- Ti$_{2}$GaAl$_{4}$Si (No. 65): PBEsol volume of the conventional unit cell (Z = 2) 241.1 Å³
- Co$_{4}$Ni$_{3}$Ru (No. 10): PBEsol unit-cell volume 86.75 Å³, number of atoms in the cell 8
- Al$_{5}$P$_{2}$AsSb$_{2}$ (No. 119): PET-MAD-S 1.6 (machine-learned potential) conventional cell volume 487.2 Å³, number of formula units Z 2
- MgPdO$_{3}$ (No. 148): r2SCAN cell volume (hexagonal axes, 30 atoms) 315.2 Å³
- KNaLiSb (No. 160): r2SCAN cell volume (hexagonal axes) 396.6 Å³, number of atoms in the cell 12, volume per atom 33.05 Å³
- Ca$_{2}$TiSnO$_{6}$ (No. 146): rigid-ion Morse (force field) unit cell volume (hexagonal axes) 385.7 Å³, number of formula units Z 3, volume per atom 12.86 Å³
- Nb$_{3}$CoNi$_{2}$Si$_{3}$ (No. 156): SevenNet-0 (machine-learned potential) conventional cell volume (9 atoms) 136.9 Å³
- Nb$_{2}$Cu (No. 140): optB88-vdW conventional cell volume (12 atoms) 194.1 Å³
- Ti3NbN4 (R-3m): GFN1-xTB (tight binding) conventional cell volume (hexagonal axes, Z = 6) 404.1 Å³
- MoTiSe$_{4}$ (No. 65): LDA unit cell volume (Z = 2) 256.6 Å³, volume per atom 21.39 Å³
- Cs2NaCuF6 (Fm-3m): r2SCAN unit cell volume (Z = 4) 648.0 Å³
- Li2ZnGeS4 (I-42m): r2SCAN+SOC cell volume V (16 atoms) 315.1 Å³, volume per atom 19.69 Å³
- MgAgAs (F-43m): PBEsol unit-cell volume (12 atoms) 242.9 Å³
- Ag$_{2}$CoNiAl$_{4}$ (No. 99): r2SCAN unit cell volume (8 atoms) 111.0 Å³
- wolframite-type nickel(II) molybdate: r2SCAN+U volume of the conventional unit cell 127.6 Å³, number of atoms in the cell 12, volume per atom 10.63 Å³
- LaNiPt$_{4}$ (No. 187): r2SCAN unit cell volume (6 atoms) 107.0 Å³